DFT results

We ran revPBE on Ca2N in R-3m (+1.5% biaxial strain in the (0001) plane, other dimensions held) and found that its resistivity times mean free path, ρλ (in the basal plane) is 22.69 10⁻¹⁶ Ω m², its resistivity times mean free path, ρλ (along c) is 319.9 10⁻¹⁶ Ω m², its energy relative to the unstrained cell is 4.540 meV/atom and its mean in-plane stress, positive in tension is 1.922 GPa.